* MoO(SO$_{4}$) in P$\bar{1}$, at T = 300 K: r²SCAN+U volumetric heat capacity at constant volume 2.16 MJ/(m³ K)
* BiAsO$_{3}$ in P2$_{1}$/c: r²SCAN average frequency weighted by the Bi partial VDOS 95 cm⁻¹, average frequency weighted by the As partial VDOS 244 cm⁻¹, average frequency weighted by the O partial VDOS 392 cm⁻¹
* BeTe in F-43m: PBE+D3 calculated direct gap E$_{g}$^dir 3.61 eV [expt.: smallest direct gap 4.2 eV]
* Sm$_{3}$CuSiS$_{7}$ in P6$_{3}$: r²SCAN elastic stiffness constant C$_{11}$ 132 GPa, elastic stiffness constant C$_{12}$ 42.6 GPa, elastic stiffness constant C$_{13}$ 52.4 GPa, elastic stiffness constant C$_{33}$ 109 GPa, elastic stiffness constant C$_{44}$ 39.4 GPa
* Fe$_{5}$Ga$_{3}$ intermetallic in Cmmm: r²SCAN elastic stiffness constant C$_{44}$ 123 GPa, elastic stiffness constant C$_{55}$ 105 GPa, elastic stiffness constant C$_{66}$ 62.4 GPa
* BiAs$_{2}$S$_{4}$ in P1: r²SCAN+rVV10 elastic stiffness constant C$_{44}$ 14.3 GPa, elastic stiffness constant C$_{55}$ 15.0 GPa, elastic stiffness constant C$_{66}$ 16.0 GPa, elastic stiffness constant C$_{14}$ 0.2 GPa, elastic stiffness constant C$_{15}$ 7.7 GPa, elastic stiffness constant C$_{16}$ -7.8 GPa
* CuPt-ordered GaAs$_{0.5}$P$_{0.5}$, As-on-Ga antisite (As$_\text{Ga}$), site 3a: 0 0 0: r²SCAN with HSE06 band edges ε(2+/+) − E$_{v}$ 0.59 eV, E$_{c}$ − ε(2+/+) 1.26 eV, ε(+/0) − E$_{v}$ 0.98 eV, E$_{c}$ − ε(+/0) 0.88 eV, ε(0/-) − E$_{v}$ 1.82 eV, E$_{c}$ − ε(0/-) 0.04 eV
* barium nickel phosphide (BaNi$_{2}$P$_{2}$) in I4/mmm: r²SCAN a-axis plasma energy 5.7 eV, Drude plasma energy ħω_p in the c direction 3.1 eV
* SnSeS in Pmn2$_{1}$: r²SCAN+rVV10 average partial charge on tin by Bader partitioning 1.53 e, average partial charge on selenium by Bader partitioning -0.67 e, average partial charge on sulfur by Bader partitioning -0.86 e
* Be2SnGeAs4 in I-4: AMSET without the carriers' screening of phonons (r²SCAN's bands fitted to HSE06's, with spin-orbit coupling) fraction of hole scattering due to polar phonons in the pure crystal at 600 K 88 %, best-to-worst-axis S²σ ratio at 600 K from AMSET, at the hole concentration that maximises the best-axis S²σ 1.0, doping-optimised p-type AMSET power factor along the most favourable axis at 600 K 40.7 μW/(cm K²), AMSET electrical conductivity at 600 K for a hole concentration of 10¹⁹ cm⁻³ 166 S/cm, AMSET-calculated mobility at 600 K for a hole concentration of 10¹⁹ cm⁻³ 104 cm2/V·s
* cobalt gold silicide (Co$_{3}$AuSi$_{6}$) in R$\bar{3}$m: r²SCAN Co-3d N(E$_{F}$) per eV per Co atom 0.54, Au-5d N(E$_{F}$) per eV per Au atom 0.11, Si-3p N(E$_{F}$) per eV per Si atom 0.28
* Cu2MgTiS4 in I-42m, S vacancy, in the growth that favours it most: r²SCAN with HSE06 band edges energy of formation for net charge +2 with the electron chemical potential at the VBM 1.86 eV, energy of formation for net charge +1 with the electron chemical potential at the VBM 2.23 eV, energy of formation for net charge 0 with the electron chemical potential at the VBM 3.70 eV, energy of formation for net charge -1 with the electron chemical potential at the VBM 5.43 eV
* Cu2MgSiTe3S in Cm, no. 8: r²SCAN calculated E$_{gap}$ 1.18 eV
* mercury cadmium oxide (HgCd$_{2}$O$_{3}$) in R$\bar{3}$m, hole carriers: HSE06 with spin–orbit coupling thermopower at 600 K for a doping level of 1e+18 cm⁻³ 794 μV K⁻¹, thermopower at 600 K for a doping level of 1e+19 cm⁻³ 596 μV K⁻¹, thermopower at 600 K for a doping level of 1e+20 cm⁻³ 397 μV K⁻¹, thermopower at 600 K for a doping level of 1e+21 cm⁻³ 201 μV K⁻¹
* ScAl$_{3}$ intermetallic in R$\bar{3}$m, same cell size and shape as YAl$_{3}$: GGA-PBEsol intrinsic resistivity at 300 K 25.7 uOhm cm
* zinc scandium sulfide (ZnSc$_{2}$S$_{4}$) in Fd$\bar{3}$m: r²SCAN's bands fitted to HSE06's (with spin-orbit coupling) input bandgap (HSE06+SOC) 1.51 eV
* SnFBr in P4/nmm: MN15-L calculated minimum direct band gap 2.512 eV
* ZrOS in P2$_{1}$3, free carriers (electrons): r²SCAN with spin–orbit coupling thermopower at 600 K for a doping level of 1e+18 cm⁻³ -739 μV K⁻¹, thermopower at 600 K for a doping level of 1e+19 cm⁻³ -541 μV K⁻¹, thermopower at 600 K for a doping level of 1e+20 cm⁻³ -344 μV K⁻¹, thermopower at 600 K for a doping level of 1e+21 cm⁻³ -154 μV K⁻¹
* BaMg$_{2}$Au$_{2}$Ga$_{2}$ intermetallic in R$\bar{3}$m: r²SCAN wavelength of the reflectance dip 460 nm, reflectance at the dip 43 %
* K4Pb9 in P21/m: HSE calculated E$_{gap}$ 0.49 eV
* TaPd2Cu in P4/mmm, (110) surface, 6.0 Å film: rMS-RPBEl (remark: doubtful: it includes the strain energy of another functional's geometry) γ$_{surf}$ 1.94 J m⁻²
* AuSbO$_{4}$ in Cmmm: r²SCAN+rVV10 in-plane electron effective mass 0.89 m₀, density of states effective mass for electrons 3.8 m₀, effective density of states at the conduction band edge at 300 K 1.9e+20 cm⁻³, gap to the next-higher conduction band 3.67 eV, m$_{h}$ 1.6 m₀, in-plane hole effective mass m*$_{h}$,∥ 1.5 m₀
* scandium zirconium nitride (Sc$_{2}$ZrN$_{2}$) in R$\bar{3}$m: r²SCAN average partial charge on scandium by Bader partitioning 1.13 e, average partial charge on zirconium by Bader partitioning 1.93 e, average partial charge on nitrogen by Bader partitioning -2.01 e
* KLiMoO4 in I-4: HSE06+BSE binding energy of the first direct exciton 3.527 eV, energy of the first bright exciton 3.061 eV, 589 nm refractive index with excitonic contributions included 1.685